DFT results

Q: What does HSE06 give for ordered MgSnAs1.5P0.5 [#5]?
A: The calculated minimum vertical gap between the valence and conduction bands is 1.49 eV, the calculated E_gap with SO coupling is 1.42 eV and the calculated smallest same-k valence-to-conduction gap with SOC is 1.42 eV.